Crystal; Space group; Case; Functional; Remark; Result
ZrTi6Sn4; R-3m; +2% biaxial strain in the (0001) plane, other dimensions held; DFT-LDA; -; density of states within about 0.4 eV of the Fermi energy 1.137 states/eV per atom
ZrPb₂; Fddd; -; WC; -; density of states within about 0.4 eV of the Fermi energy 0.647 states/eV per atom
Li₃PrSb₂; P3̄m1; neutral Li monovacancy (12-fold site), calculated in a cell of 36 atoms; HSE06 hybrid DFT; doubtful: the run may have ended in a false, metastable or unconverged electronic or spin state; "density of states within about 0.4 eV of the Fermi energy 0.495 states/eV per atom; spin polarization ratio near the Fermi energy 67.72 %; net spin magnetic moment per cell 12.03 Bohr magnetons; largest local magnetic moment (spin contribution) 2.227 Bohr magnetons"
HfNiGa; P6̄2m; Zn-for-Ga substitution, 1 of 9 replaced; DFT (PBEsol); -; density of states within about 0.4 eV of the Fermi energy 0.450 states/eV per atom
Ti₂CoCuAl₄; R3̄m; -; HSE06 hybrid DFT; -; density of states within about 0.4 eV of the Fermi energy 0.521 states/eV per atom
CoNiInSb; Pmn21; -; WC; -; density of states within about 0.4 eV of the Fermi energy 0.707 states/eV per atom
Rb₂TiF₅; P4/mmm; Br-for-F substitution (2-fold site), 1 of 20 replaced; DFT-LDA; -; "density of states within about 0.4 eV of the Fermi energy 0.406 states/eV per atom; spin polarization ratio near the Fermi energy 97.43 %; net spin magnetic moment per cell 4 Bohr magnetons; largest local magnetic moment (spin contribution) 0.933 Bohr magnetons"
Ca₃YAl₈; P3m1; -; HISS; -; density of states within about 0.4 eV of the Fermi energy 0.416 states/eV per atom
PdPt₅Sn₈; P2/m; -; r2SCAN meta-GGA; -; density of states within about 0.4 eV of the Fermi energy 0.306 states/eV per atom
CoRh₂Se₂O₂; Imma; -; DFT (PBEsol); -; density of states within about 0.4 eV of the Fermi energy 0.679 states/eV per atom
YAuAl; Pnma; Cd-for-Au substitution, 1 of 8 replaced; DFT (PBEsol); -; density of states within about 0.4 eV of the Fermi energy 0.549 states/eV per atom
Hf₃TiSe₅Te₃; P3m1; -; HSE03; -; density of states within about 0.4 eV of the Fermi energy 0.206 states/eV per atom
MnFe₂SiGe; P2/m; -; r²SCAN+rVV10; -; "density of states within about 0.4 eV of the Fermi energy 0.588 states/eV per atom; spin polarization ratio near the Fermi energy -30.66 %; largest local magnetic moment (spin contribution) 3.434 Bohr magnetons"
Rh3P2; P-4m2; -; DFT (PBEsol); -; density of states within about 0.4 eV of the Fermi energy 0.554 states/eV per atom
Sc₄Ag₂ZnAl; R3̄m; neutral Ag antisite on the Sc site (14-fold site), calculated in a cell of 32 atoms; HSE06 hybrid DFT; -; density of states within about 0.4 eV of the Fermi energy 0.504 states/eV per atom
K₂SrCdNiS₄; Cm; -; DFT (PBEsol); -; "density of states within about 0.4 eV of the Fermi energy 0.398 states/eV per atom; spin polarization ratio near the Fermi energy -55.12 %; largest local magnetic moment (spin contribution) 1.165 Bohr magnetons; mixing enthalpy with respect to C2/m K₂SrCd₂S₄ and C2/m K₂SrNi₂S₄ 58.96 meV/atom"